Simulation summary

arsenic pentachloride in #194 by rev-vdW-DF2 -> cell volume (Z = 2) 336.8 Å³